Simulation summary

| compound | symmetry | theory | result |
|---|---|---|---|
| YBi2ScO6 | R3 | DFT (r2SCAN) | cell volume V (hexagonal axes, 30 atoms) 445.5 Å³ |
| La3CrGeSi | #62 | DFT (PBE) | cell volume V (24 atoms) 644.4 Å³ |